- C12H10CuIN6 in No. 2: r2SCAN+rVV10 theoretical band gap 1.21 eV
- MgSnP14 in No. 62: HSE06 theoretical band gap 2.00 eV
- C10H14N4O4S in Fdd2: HSE06 theoretical band gap 4.08 eV
- Ti2Ge3C5 in P3m1, on the lattice of Ti2Si3C5: HSE06 theoretical band gap 1.61 eV
- AgN3O4 in Pbca: HSE06 theoretical band gap 3.47 eV
- Nb2MnSi2 in No. 127, (100) surface, 6.3 Å film: HSE06 (remark: not the ground state) theoretical band gap 0.00 eV
- HfTiN2 in I41/amd: HLE17 theoretical band gap 0.00 eV
- C13H9NSe in No. 19, at 4 GPa: LDA theoretical band gap 2.04 eV
- RuAgF6 in P-31c, at 10 GPa: HSE06 theoretical band gap 1.89 eV
- MgCd2Sn2Se5 in No. 160: rMS-RPBEl theoretical band gap 0.00 eV
- Ca3AlN in Pm-3m: AM05 theoretical band gap 0.00 eV
- Sc6PoO12 in No. 148: HSE06 theoretical band gap 3.39 eV
- MgSn2S2Se in No. 139: PBEsol theoretical band gap 0.31 eV
- Sr2Mn2OTe2F2 in I4/mmm, -0.5% uniaxial strain along [110]: PBEsol+DMFT theoretical band gap 3.12 eV
- LaBiMgSiO6 in No. 4: HSE06 theoretical band gap 5.04 eV
- Cs2PbCl2At2 in No. 139, at 6 GPa: HSE06 theoretical band gap 2.50 eV